First-principles data

r²SCAN predicts that Sc₅SiSe₄ (space group I4/m, #87) has a phonon energy below which half of the resistivity at 77 K lies of 18 meV. r²SCAN gives Zr₂CSb (space group P6₃/mmc, #194) a phonon energy below which half of the resistivity at 77 K lies of 14 meV. PBEsol with spin–orbit coupling predicts that HfTe4 (space group P4/mcc) has a phonon energy below which half of the resistivity at 77 K lies of 9.6 meV. r²SCAN gives PrZn₅ (space group P6/mmm, #191) a phonon energy below which half of the resistivity at 77 K lies of 10 meV. PBEsol with spin–orbit coupling predicts that ThAu₂ (space group P6/mmm, #191) has a phonon energy below which half of the resistivity at 77 K lies of 8.9 meV. PBEsol with spin–orbit coupling gives D019 MoIr₃ a phonon energy below which half of the resistivity at 77 K lies of 18 meV. r²SCAN gives B20 PdGa a phonon energy below which half of the resistivity at 77 K lies of 12 meV. r²SCAN predicts that B2 NiSi (space group Pm3̄m, #221) has a phonon energy below which half of the resistivity at 77 K lies of 11 meV. r²SCAN predicts that Sr₃Mg₃In₈ (space group Immm, #71) has a phonon energy below which half of the resistivity at 77 K lies of 7.9 meV. r²SCAN predicts that Zr3AlO (space group Cmcm) has a phonon energy below which half of the resistivity at 77 K lies of 17 meV. r²SCAN predicts that half-Heusler MgCuSn has a phonon energy below which half of the resistivity at 77 K lies of 14 meV. r²SCAN gives Mg₅Ga₂ (space group Ibam, #72) a phonon energy below which half of the resistivity at 77 K lies of 12 meV. PBEsol with spin–orbit coupling gives TaPt2 (space group Cmcm) a phonon energy below which half of the resistivity at 77 K lies of 9.7 meV. r²SCAN gives Cu₃Si (space group Imm2, #44) a phonon energy below which half of the resistivity at 77 K lies of 14 meV. r²SCAN gives CaCuIn₂ (space group Cmcm, #63) a phonon energy below which half of the resistivity at 77 K lies of 10 meV. r²SCAN gives CaAuIn2 (space group Cmcm) a phonon energy below which half of the resistivity at 77 K lies of 8.6 meV.